First-principles data

## Co6Ni5Pt (space group Immm)
DFT-r2SCAN results
stiffness coefficient c44: 134 GPa
stiffness coefficient c55: 189 GPa
stiffness coefficient c66: 137 GPa

## stannite-type Cu2MnSnSe4(1 1 0) surface, Cu2Se1.5 (out of Cu2Se2) termination above MnSnSe2, from the bulk band edges
DFT-HSE06 results
surface ionization potential (IP): 6.04 eV

## hexagonal Mg2In2O5 (space group P63/mmc, #194)
vdW-DF2 results
remark: doubtful: it includes the strain energy of another functional's geometry
ΔH_f: -2.27 eV atom⁻¹

## Np2Co2In (space group P4/mbm), (110) surface, ending in Np over 2 In
DFT-r2SCAN results
electron work function: 3.29 eV

## rhombohedral Y2AsBr2 (space group R-3m, #166), spin-orbit: if heavy
DFT-r2SCAN results
r2SCAN electron-phonon resistivity at room temperature in the lowest-resistivity direction, including any SOC correction: 23.37 μΩ·cm
ρ_max/ρ_min over directions (r2SCAN, SOC-corrected where applicable): 262.62
electrical resistivity due to phonon scattering at 77 K in the Ziman approximation, using r2SCAN with any correction for spin-orbit interaction: 5.85 μΩ·cm
temperature coefficient of the phonon-limited resistivity at room temperature (r2SCAN, with any spin-orbit correction): 0.357 % per K
electron Drude lifetime τ_D at room temperature from r2SCAN, with spin–orbit correction if any: 13.3 fs
r2SCAN plasma energy including any spin-orbit correction: 3.24 eV

## trigonal MgBe2N2 (space group P-3m1, #164)
r²SCAN shifted to the HSE06 gap results
ordinary index n_o at 589 nm (E ⊥ c): 2.04
refractive index along the c axis at 589 nm: 2.11

## cubic HgZn3S4 (space group P-43m, #215)
DFT-PBEsol results
ΔH_f: -0.66 eV atom⁻¹

## cubic Au4InPd7 (space group P-43m, #215)
OFR2 results
DOS within ~0.4 eV of E_F: 1.184 states/eV per atom

## cubic WRu (space group Pm-3m, #221), in the unit cell of TiRu
DFT-r2SCAN results
remark: doubtful
max. atomic spin moment m_s: 0.695 μ_B

## tetragonal NiPt6Ga (space group P4/mmm, #123)
DFT-r2SCAN results
net magnetic moment μ: 0.00 Bohr magnetons per atom

## monoclinic C12H12Cl4N2O4 (space group C2/c, #15)
DFT-HSE06 results
theoretical smallest direct band-gap energy E_g,dir: 5.04 eV
theoretical electronic band gap E_g with SOC included: 5.00 eV

## orthorhombic InGaN2(010) [wurtzite (10-10)]/columbite MgNb2O6(100) interface
r²SCAN+rVV10 with HSE06 band edges results
ΔE_v (film relative to the substrate): 2.17 eV
ΔE_c (film relative to the substrate): -1.42 eV

## olivine-type Mg2GeSe4, Ge_Se, Wyckoff 8d, x = 0.17, y = 0.52, z = 0.25
DD-RSH-CAM results
remark: further charges may be stable
(4+/3+) level relative to the valence band maximum: 0.33 eV
(4+/3+) level's depth below the conduction band minimum: 2.60 eV
(3+/2+) level relative to the valence band maximum: 0.50 eV
(3+/2+) level's depth below the conduction band minimum: 2.43 eV
(2+/0) level relative to the valence band maximum: 1.48 eV
(2+/0) level's depth below the conduction band minimum: 1.45 eV

## trigonal RbTlZn2P2 (space group P-3m1, #164)
DFT-HSE06 results
theoretical lowest direct bandgap: 1.647 eV

## orthorhombic BaLaCuTe2Se (space group Cmcm, #63)
r²SCAN+rVV10 results
theoretical minimum direct band gap with spin-orbit coupling: 1.31 eV

## La10Ge3Sb3 (space group P-62m)
DFT-r2SCAN results
magnitude of C_Q(Sb): 84.3 MHz
highest pure quadrupole resonance frequency of antimony: 24.8 MHz

## tetragonal Mn2RhAuN (space group P4/mmm, #123)
DFT-r2SCAN results
ε_1 at 633 nm: 3.9
ε_2 at 633 nm: 20

## cubic CsBaBi(1 1 0) surface (space group F-43m, #216)
r²SCAN+rVV10 results
surface ionization potential (IP): 2.77 eV

## rhombohedral Mg7S5Se2 (space group R-3m, #166), -1.6% biaxial strain parallel to (0001)
DFT-HSE06 results
unit cell dimension a: 3.663 Å
c: 64.39 Å
D_calc: 3.251 g/cm³
average nearest-neighbor distance: 2.602 Å
minimum distance from Se to its nearest neighbors: 2.664 Å
distance from Se to its farthest first-shell neighbor: 2.664 Å

## rhombohedral Cu3Mg2SbO6 (space group R-3c, #167), n-type carriers
HSE06 + spin-orbit coupling results
S at carrier concentration 1e+18 cm⁻³ and T = 600 K: -522 μV/K
S at carrier concentration 1e+19 cm⁻³ and T = 600 K: -326 μV/K
S at carrier concentration 1e+20 cm⁻³ and T = 600 K: -146 μV/K

## rhombohedral CsTlGa2Cl8 (space group R-3, #148)
r²SCAN+rVV10 results
distance to the convex hull: 7 meV atom⁻¹
cohesive energy per atom: 3.26 eV atom⁻¹
D_calc: 3.47 g/cm³
energy of formation including the spin-orbit interaction: -1.603 eV atom⁻¹

## tetragonal Hf5Ru4Au (space group P4/mmm, #123)
DFT-r2SCAN results
volume-normalized absorption cross section of a small nanosphere in water (400–700 nm): 13 μm²/μm³
volume-normalized absorption cross section of a small nanosphere in water (700–1350 nm): 5.3 μm²/μm³

## Ca2CrF8 (space group P-1)
r²SCAN+U results
ΔH_f: -3.54 eV atom⁻¹

## orthorhombic ZnAlCrO4 (space group Imma, #74)
r²SCAN+U results
average electron effective mass: 1.50 m_0

## tetragonal LiGeBO4 (space group I-4, #82)
DFT-r2SCAN results
powder d_eff: 1.57 pm/V
maximum SHG coefficient d for parallel pump and harmonic polarizations: 2.14 pm/V
Miller δ: 0.239 pm/V

## Hf3RhN (space group Cmcm)
DFT-r2SCAN results
bare Drude plasma energy: 3.06 eV
minimum unscreened plasma energy over polarizations: 2.25 eV
lowest-energy plasmon: 15.43 eV
−ε_1/ε_2 at 633 nm: 0.01
solar-weighted absorptance of an optically thick sample: 46 %
visible light transmission (VLT) through a 10 nm film: 28 %

## rhombohedral BaCaNI(0001) surface (space group R-3m, #166)
r²SCAN+rVV10 results
specific surface energy: 0.54 J/m2

## triclinic C14H10N2O4S (space group P-1, #2)
r²SCAN+rVV10 results
average electron effective mass: 29.00 m_0

## largely disordered NbNi gate electrode on Al2O3
DFT-r2SCAN results
remark: a learned potential made the glass; this method failed its lab check
eWF: 3.725 eV

## monoclinic Cu3(TeO3)2Br2 (space group C2/m, #12)
r²SCAN+rVV10 results
maximum phonon frequency: 805 1/cm
phonon band centre: 293 1/cm
Debye temperature from the first moment of the phonon density of states: 561 K
width of the largest phonon bandgap: 76 1/cm
ZPVE: 54.4 meV atom⁻¹
specific isochoric heat capacity c_v at T = 298 K: 0.376 kJ/(kg K)

## Ru5GaGe4 (space group P4/mmm), 99Ru Mössbauer spectrum
DFT-r2SCAN results
mean IS (vs. metallic Ru): -0.63 mm/s

## MoSi2-type FeAl2 (space group I4/mmm), no spin
DFT-r2SCAN results
bulk elastic modulus: 164 GPa